When tetragonal Cu2Li2S4Ti (I-42m) is calculated with r²SCAN, the electrons per atom (filled shells, Cu 3d) is 9.7, the band centre from the valence band top (filled shells, Cu 3d) is -1.93 eV, the electrons per atom (filled shells, Ti 3d) is 2.9, the band centre from the valence band top (filled shells, Ti 3d) is -2.97 eV, the electrons per atom (filled shells, S 3p) is 4.9 and the band centre from the valence band top (filled shells, S 3p) is -3.33 eV.